Task: estimate the r²SCAN result for Mn22CoC6 in Fm-3m.
Answer: minimum manganese–carbon bond distance d_min 2.07 Å, nearest-neighbour spacing d(Mn–Mn) 2.47 Å and minimum manganese–cobalt bond distance d_min 2.55 Å

Task: estimate the r²SCAN result for FeRhIr6 in P4/mmm.
Answer: ΔHf -0.05 eV/atom

Task: estimate the r2SCAN, harmonic result for orthorhombic MnB₄ in Pnnm.
Answer: max. phonon freq. (r2SCAN) 973 1/cm, min. cell-doubling phonon freq. (r2SCAN, imaginary as negative) 210 1/cm, r2SCAN first phonon gap ω_top/ω_bottom (no gap = 1) 1.16 and harmonic vibrational heat capacity per unit volume at 298 K calculated with r2SCAN 3.178 MJ/(m³·K)

Q: What does r²SCAN give for CsRu(SO4)2 in R-3?
A: The mean Ru spin moment together with the spin it induces in its surroundings is 1 μ_B.

Q: What does DFT-LDA give for Ca2Ir2GaSi in P4mm?
A: The cell volume per atom is 19.3 Å³ per atom.

Q: What does perturbation theory (r2SCAN) give for monoclinic GaAgSeS in Cc?
A: The AMSET input high-frequency relative permittivity is 6.9.

Task: estimate the HSE06+D3 result for CFN in Pmmn.
Answer: calculated direct band gap 7.267 eV

Task: estimate the r²SCAN result for orthorhombic Ag₄Ca₃Si₃ in Cmcm.
Answer: ΔHf -0.31 eV/atom

Task: estimate the r2SCAN+rVV10 result for YAlO₃(001) with a W(110) overlayer.
Answer: equilibrium interface separation deq 1.80 Å

Task: estimate the r2SCAN+rVV10 result for cubic Si(110) grown on hexagonal AlN(112̄0).
Answer: interface separation energy 2.36 J/m^2, shortest interatomic distance across the interface 1.80 Å and interfacial dipole shift 1.53 eV

Q: What does HSE give for a S-for-F substitution (SF) in monoclinic C₂₀H₄F₁₀O₆ in P2₁/c (site 4e at 0.46 0.09 0.85)?
A: The acceptor ionization energy (0/−) is 2.65 eV and the trap depth Ec − Et (0/−) is 2.01 eV.

Q: What does r²SCAN give for tetragonal CuTi₂Sb₃ in P4̄m2?
A: The Sb 5p orbital occupancy per atom is 3.6 and the occupied Sb 5p band center relative to the Fermi level is -3.02 eV.

Task: estimate the r²SCAN result for rhombohedral Np₃CeNa₄N₈ in R3̄m.
Answer: minimum neptunium–nitrogen bond distance d_min 2.22 Å, minimum cerium–nitrogen bond distance d_min 2.36 Å and minimum sodium–nitrogen bond distance d_min 2.61 Å

Q: What does r2SCAN+U and PBEsol+U give for monoclinic MoSrSiO₅ in C2/c?
A: The static εr is 17.7.

Q: What does r²SCAN give for a neutral Rh-site vacancy (VRh) in tetragonal Sn₂RhNiSr in P4/nmm (Rh-rich)?
A: The defect formation enthalpy ΔHf is 1.38 eV.

Q: What does r²SCAN give for monoclinic W₂N₃ in Cm?
A: The W 5d orbital occupancy per atom is 3.8, the occupied W 5d band center relative to the Fermi level is -4.98 eV, the N 2p orbital occupancy per atom is 4.0 and the occupied N 2p band center relative to the Fermi level is -5.15 eV.